* KNaTl2Cl4 in P2/m, constrained to the KNaTl2Br4 lattice: HSE06 calculated minimum direct band gap 4.524 eV
* Sr2EuSe3 in P-3m1: r2SCAN+rVV10 ε2^inter(3 eV) 0.63, ε2^inter(5 eV) 5.1